Compound & Space group & Case & Method & Result \\
\hline
Cs$_3$SbF$_8$ & P6$_3$mc & 121Sb Mössbauer spectrum & r2SCAN & isomer shift against InSb (Sb) 9.87 mm/s; quadrupole coupling (Sb) 0.81 mm/s; field gradient Vzz (Sb) -1.84 ×10²¹ V/m²; field gradient's asymmetry (Sb) 0.00 \\
NaLi2Sb & Fm-3m & 121Sb Mössbauer spectrum & r2SCAN & isomer shift against InSb (Sb) 1.88 mm/s; quadrupole coupling (Sb) 0.00 mm/s \\
barium palladium copper antimonide (BaPd$_4$CuSb$_2$) & R-3m & 121Sb Mössbauer spectrum & r2SCAN & isomer shift against InSb (Sb) 1.56 mm/s; quadrupole coupling (Sb) 1.28 mm/s; field gradient Vzz (Sb) -2.92 ×10²¹ V/m²; field gradient's asymmetry (Sb) 0.00 \\
CsSb$_2$F$_7$ & C2/c & 121Sb Mössbauer spectrum & r2SCAN & isomer shift against InSb (Sb) -5.21 mm/s; quadrupole coupling (Sb) 15.62 mm/s; field gradient Vzz (Sb) -35.6 ×10²¹ V/m²; field gradient's asymmetry (Sb) 0.07 \\
titanium bismuth antimonide (Ti$_8$BiSb$_2$) & C2/m & 121Sb Mössbauer spectrum & r2SCAN & isomer shift against InSb (Sb) 1.94 mm/s; quadrupole coupling (Sb) -2.01 mm/s; field gradient Vzz (Sb) 4.58 ×10²¹ V/m²; field gradient's asymmetry (Sb) 0.26 \\
ScIrSb & Pnma & 121Sb Mössbauer spectrum & r2SCAN & isomer shift against InSb (Sb) 2.66 mm/s; quadrupole coupling (Sb) -3.46 mm/s; field gradient Vzz (Sb) 7.88 ×10²¹ V/m²; field gradient's asymmetry (Sb) 0.30 \\
RbSbO(OH)$_4$ & P-1 & 121Sb Mössbauer spectrum & r2SCAN & isomer shift against InSb (Sb) 8.15 mm/s; quadrupole coupling (Sb) -2.35 mm/s; field gradient Vzz (Sb) 5.36 ×10²¹ V/m²; field gradient's asymmetry (Sb) 0.84 \\
In4GeSb2Te & I-42m & 121Sb Mössbauer spectrum & r2SCAN+rVV10 & isomer shift against InSb (Sb) 0.48 mm/s; quadrupole coupling (Sb) -0.60 mm/s; field gradient Vzz (Sb) 1.38 ×10²¹ V/m²; field gradient's asymmetry (Sb) 0.00 \\
chromium antimony triselenide & Pnma & 121Sb Mössbauer spectrum & r2SCAN+rVV10 & isomer shift against InSb (Sb) -5.48 mm/s; quadrupole coupling (Sb) 7.97 mm/s; field gradient Vzz (Sb) -18.2 ×10²¹ V/m²; field gradient's asymmetry (Sb) 0.14 \\
Mg2CoRuSb2 & Ibam & 121Sb Mössbauer spectrum & r2SCAN & isomer shift against InSb (Sb) 1.85 mm/s; quadrupole coupling (Sb) 5.86 mm/s; field gradient Vzz (Sb) -13.4 ×10²¹ V/m²; field gradient's asymmetry (Sb) 0.09 \\
niobium iridium indium antimonide (Nb$_2$Ir$_2$InSb) & I-42d & 121Sb Mössbauer spectrum & r2SCAN & isomer shift against InSb (Sb) 3.00 mm/s; quadrupole coupling (Sb) -0.39 mm/s; field gradient Vzz (Sb) 0.88 ×10²¹ V/m²; field gradient's asymmetry (Sb) 0.00 \\
Rh$_4$Si$_3$Sb & Pm & 121Sb Mössbauer spectrum & r2SCAN & isomer shift against InSb (Sb) 1.58 mm/s; quadrupole coupling (Sb) 6.49 mm/s; field gradient Vzz (Sb) -14.8 ×10²¹ V/m²; field gradient's asymmetry (Sb) 0.23 \\
palladium gold antimonide (Pd$_4$AuSb) & C2/m & 121Sb Mössbauer spectrum & r2SCAN & isomer shift against InSb (Sb) 0.85 mm/s; quadrupole coupling (Sb) -4.80 mm/s; field gradient Vzz (Sb) 11.0 ×10²¹ V/m²; field gradient's asymmetry (Sb) 0.22 \\
PtSbP & P2$_1$3 & 121Sb Mössbauer spectrum & r2SCAN & isomer shift against InSb (Sb) -0.18 mm/s; quadrupole coupling (Sb) -4.77 mm/s; field gradient Vzz (Sb) 10.9 ×10²¹ V/m²; field gradient's asymmetry (Sb) 0.00 \\
Ag6Au2Sb & Immm & 121Sb Mössbauer spectrum & r2SCAN & isomer shift against InSb (Sb) -2.16 mm/s \\
YRh2Sb & P21/m & 121Sb Mössbauer spectrum & r2SCAN & isomer shift against InSb (Sb) 2.48 mm/s; quadrupole coupling (Sb) -4.10 mm/s; field gradient Vzz (Sb) 9.34 ×10²¹ V/m²; field gradient's asymmetry (Sb) 0.02 \\
Li$_3$MnSbO$_6$ & C2 & 121Sb Mössbauer spectrum & r2SCAN & isomer shift against InSb (Sb) 7.64 mm/s; quadrupole coupling (Sb) -2.88 mm/s; field gradient Vzz (Sb) 6.56 ×10²¹ V/m²; field gradient's asymmetry (Sb) 0.72 \\
Sr$_2$InSbSe$_5$ & Cmc2$_1$ & 121Sb Mössbauer spectrum & r2SCAN+rVV10 & isomer shift against InSb (Sb) -7.50 mm/s; quadrupole coupling (Sb) 4.99 mm/s; field gradient Vzz (Sb) -11.4 ×10²¹ V/m²; field gradient's asymmetry (Sb) 0.02 \\
Cs2NiSb2 & Cmcm & 121Sb Mössbauer spectrum & r2SCAN+rVV10 & isomer shift against InSb (Sb) 0.17 mm/s; quadrupole coupling (Sb) -12.04 mm/s; field gradient Vzz (Sb) 27.5 ×10²¹ V/m²; field gradient's asymmetry (Sb) 0.08 \\
Sn4SbAsSe2 & P2/m & 121Sb Mössbauer spectrum & r2SCAN+rVV10 & isomer shift against InSb (Sb) -0.31 mm/s; quadrupole coupling (Sb) 1.76 mm/s; field gradient Vzz (Sb) -4.02 ×10²¹ V/m²; field gradient's asymmetry (Sb) 0.84 \\
Cu$_2$Sb$_2$Se$_5$ & C2/m & 121Sb Mössbauer spectrum & r2SCAN+rVV10 & isomer shift against InSb (Sb) -4.42 mm/s; quadrupole coupling (Sb) 7.04 mm/s; field gradient Vzz (Sb) -16.1 ×10²¹ V/m²; field gradient's asymmetry (Sb) 0.05 \\
strontium gallium antimonide (Sr$_3$GaSb) & C2/m & 121Sb Mössbauer spectrum & r2SCAN+rVV10 & isomer shift against InSb (Sb) 1.22 mm/s; quadrupole coupling (Sb) -3.06 mm/s; field gradient Vzz (Sb) 6.98 ×10²¹ V/m²; field gradient's asymmetry (Sb) 0.39 \\
Ti$_8$PdSi$_2$Sb$_4$ & I-42m & 121Sb Mössbauer spectrum & r2SCAN & isomer shift against InSb (Sb) 1.88 mm/s; quadrupole coupling (Sb) -2.82 mm/s; field gradient Vzz (Sb) 6.42 ×10²¹ V/m²; field gradient's asymmetry (Sb) 0.89 \\
palladium gold antimonide (Pd$_4$Au$_3$Sb$_2$) & C2/m & 121Sb Mössbauer spectrum & r2SCAN & isomer shift against InSb (Sb) -0.71 mm/s; quadrupole coupling (Sb) -5.45 mm/s; field gradient Vzz (Sb) 12.4 ×10²¹ V/m²; field gradient's asymmetry (Sb) 0.01 \\